According to r²SCAN + spin-orbit coupling, n-type carriers in rhombohedral Sc$_{3}$GaO$_{6}$ [R$\bar{3}$, no. 148] has a thermopower at 600 K for a doping level of 1e+18 cm⁻³ of -795 uV/K, a thermopower at 600 K for a doping level of 1e+19 cm⁻³ of -596 uV/K, a thermopower at 600 K for a doping level of 1e+20 cm⁻³ of -398 uV/K and a thermopower at 600 K for a doping level of 1e+21 cm⁻³ of -202 uV/K.

At the r2SCAN level, trigonal LuAgSe$_{2}$ [P$\bar{3}$m1, no. 164] shows a conduction-band effective mass of 0.62 m_0.

At the r²SCAN+rVV10 level, a 2D sheet of monoclinic Nb$_{2}$TiSe$_{6}$ [C2/m, no. 12] (2 layers) shows an energy of cleavage of 0.4 J/m².

According to r2SCAN, orthorhombic Ba$_{2}$SrPt [Pnna, no. 52] has a resistivity–mean free path product along the worst axis of 99.6 ×10⁻¹⁶ Ω m².

At the SG4 level, orthorhombic Ba$_{3}$Rh$_{3}$CuIr$_{2}$Sn$_{6}$ [F222, no. 22] shows an average DOS within approximately ±0.4 eV of the Fermi level of 0.556 states/eV per atom.

According to EV93, orthorhombic Al$_{6}$P$_{3}$As$_{2}$Sb [Pmm2, no. 25] (remark: doubtful) has a hole effective mass m$_{h}$* harmonically averaged over directions of 0.407 m_0.

At the r²SCAN+rVV10 level, Cs5RbH6 [C2/m] shows a m$_{h}$ at 3° to [100] of 0.81 m_0 and an effective hole mass at right angles to that direction of 0.83 m_0.

According to HSE06, $\mathrm{F_{O}}$ in monoclinic benzenesulfonamide (C$_{6}$H$_{7}$NO$_{2}$S) [Pc, no. 7] (site 2a at 0.65 0.28 0.61) has a (+/-) CTL above the VBM of 2.13 eV and a (+/-) CTL below the CBM of 2.80 eV.

According to PBEsol, $\mathrm{Sn_{In}}$ in cubic Sm$_{3}$InN [Pm$\bar{3}$m, no. 221] (1 in 8) has an average DOS within approximately ±0.4 eV of the Fermi level of 4.099 states/eV per atom, a spin polarization near E$_{F}$ of 84.65 %, a net magnetic moment of the simulation cell (spin only) of 136.8 μB and a largest single-site spin moment (m$_{max}$) of 5.353 μB.

According to EAM (force field), trigonal Co$_{3}$Pt$_{4}$Cu$_{5}$ [P3m1, no. 156] (+1.5% uniaxial strain along [11-20]) has a volume per atom of 13 Å^3/atom.

At the r2SCAN level, Ti7Si3 [Fmmm] shows a largest site-resolved magnetic moment of 0.80 μB, a magnetic polarization J of 0.02 T and an abs(P(E$_{F}$)) of 5 %.

According to AMSET without the carriers' screening of phonons (r²SCAN's bands fitted to HSE06's, with spin-orbit coupling), Ba2Cu2O5 [Pna21] has an AMSET-calculated hole mobility μ$_{h}$ at 300 K of 1 cm2/V·s, a maximum p-type power factor at 300 K from AMSET of 1.4 μW/(cm K²), a Seebeck coefficient calculated with AMSET at 300 K and a hole concentration of 10¹⁹ cm⁻³ of 474 uV/K, a dimensionless figure of merit at 300 K, optimized over hole concentration, for an assumed phonon thermal conductivity of 0.04, an AMSET-calculated p-type mobility at 300 K along the axis with the second-highest mobility of 1 cm2/V·s and an intrinsic hole–polar-phonon scattering rate at 300 K of 264.0 per ps.